First-principles data

1. AuPbZn2 in #123: PBEsol spectral reflectance at 589 nm 85.81 %, n at 589 nm 1.331, k at 589 nm 5.664, k at 193 nm 1.772